Computed values

crystal & space group & method & cell volume [Å³] & number of atoms in the cell & volume per atom [Å³] \\
\hline
Ba3ZrNb5O12 & P4/nmm & r2SCAN meta-GGA & 575.8 & 42 & 13.71 \\